{"formula": "TiNbC2", "sg": "I4_1/amd", "xc": "PET-OMAD-S (machine-learned potential)", "unit cell volume [Å³]": 167.6, "number of atoms in the cell": 16, "volume per atom [Å³]": 10.47}
{"formula": "Tl2Mo7O22", "sg": "C2/c", "xc": "r2SCAN", "unit cell volume [Å³]": 1862, "number of atoms in the cell": 124}
{"formula": "ScTaO4", "sg": "Cmmm", "xc": "PBEsol", "unit cell volume [Å³]": 142.0, "number of atoms in the cell": 12}
{"formula": "La4Mg7Ge6", "sg": "C2/m", "xc": "r2SCAN", "unit cell volume (34 atoms) [Å³]": 810.9}
{"formula": "ZrCo2Sn", "sg": "I4/mmm", "xc": "PBEsol", "unit cell volume (Z = 2) [Å³]": 119.3, "volume per atom [Å³]": 14.92}
{"formula": "ScAlO3", "sg": "C2/m", "xc": "PBEsol", "unit cell volume [Å³]": 224.3, "number of formula units Z": 4}
{"formula": "Ti2NbAl3", "sg": "P-6m2", "xc": "PBEsol", "unit cell volume (Z = 1) [Å³]": 98.96}
{"formula": "Lu2S2Te", "sg": "P-3m1", "xc": "PBEsol", "unit cell volume (5 atoms) [Å³]": 121.5, "volume per atom [Å³]": 24.30}
{"formula": "WTiO4", "sg": "I-4m2", "xc": "CHGNet 0.3.0 (machine-learned potential)", "remark": "doubtful: it relaxed to a cell whose proportions differ from the given one's by over 8%", "unit cell volume (Z = 2) [Å³]": 152.8, "volume per atom [Å³]": 12.74}
{"formula": "NbWAl6", "sg": "Cmmm", "xc": "PBEsol", "unit cell volume [Å³]": 243.6, "number of formula units Z": 2}
{"formula": "Ta3Nb4", "sg": "R3m", "xc": "SevenNet-0 (machine-learned potential)", "unit cell volume (hexagonal axes) [Å³]": 384.2, "number of atoms in the cell": 21}
{"formula": "Zn2GeSe4", "sg": "I-42m", "xc": "r2SCAN", "unit cell volume [Å³]": 343.3, "number of formula units Z": 2, "volume per atom [Å³]": 24.52}
{"formula": "TaAlSn", "sg": "Imma", "xc": "PET-OMat-S (machine-learned potential)", "unit cell volume (Z = 4) [Å³]": 277.2}
{"formula": "YCu2GeSi", "sg": "I4mm", "xc": "PET-OMat-S (machine-learned potential)", "unit cell volume (10 atoms) [Å³]": 163.5}
{"formula": "LiAsSe2", "sg": "C2/m", "xc": "r2SCAN", "unit cell volume (16 atoms) [Å³]": 358.1}
{"formula": "SbS3", "sg": "P-1", "xc": "rVV10", "unit cell volume [Å³]": 217.2, "number of atoms in the cell": 8, "volume per atom [Å³]": 27.15}
{"formula": "ThIn", "sg": "Pnma", "xc": "r2SCAN", "unit cell volume (Z = 4) [Å³]": 243.0}
{"formula": "CoCu6Al", "sg": "R-3m", "xc": "r2SCAN", "unit cell volume (hexagonal axes, Z = 3) [Å³]": 284.3}
{"formula": "CuPt-ordered Ga2SbAs", "sg": "R3m", "xc": "r2SCAN", "unit cell volume (hexagonal axes) [Å³]": 310.0, "number of formula units Z": 3}
{"formula": "Cu2NiGe", "sg": "I4/mmm", "xc": "r2SCAN", "unit cell volume (Z = 2) [Å³]": 94.72, "volume per atom [Å³]": 11.84}
{"formula": "Cd2SnGeO6", "sg": "R3", "xc": "PBE", "unit cell volume (hexagonal axes) [Å³]": 386.6, "number of formula units Z": 3}
{"formula": "ScAl2BN4", "sg": "R3m", "xc": "r2SCAN", "unit cell volume (hexagonal axes) [Å³]": 246.8, "number of atoms in the cell": 24, "volume per atom [Å³]": 10.28}
{"formula": "Re3B", "sg": "Cmcm", "xc": "revPBE+D3", "unit cell volume (Z = 4) [Å³]": 194.6}
{"formula": "CsTl4AlS4", "sg": "I-4", "xc": "r2SCAN+rVV10", "unit cell volume [Å³]": 593.4, "number of atoms in the cell": 20}